Calculated properties

Y6WO12 (R-3) / r²SCAN / highest polar LO phonon frequency 698 1/cm
alpha-BaHf(PO4)2 / r²SCAN / highest polar LO phonon frequency 1195 1/cm
In3AsS3 (Cm) / r2SCAN and r2SCAN+rVV10 / highest polar LO phonon frequency 367 1/cm
GaO (Imm2) / r²SCAN / highest polar LO phonon frequency 722 1/cm
Cu2CdSiS4 (Pmn21) / r²SCAN / highest polar LO phonon frequency 537 1/cm
Sr6CdSn(BO3)6 (R-3) / r²SCAN / highest polar LO phonon frequency 1367 1/cm
InSnF7 (P21/c) / r²SCAN / highest polar LO phonon frequency 668 1/cm
Ba2LaInS5 (Cmc21) / r2SCAN and r2SCAN+rVV10 / highest polar LO phonon frequency 351 1/cm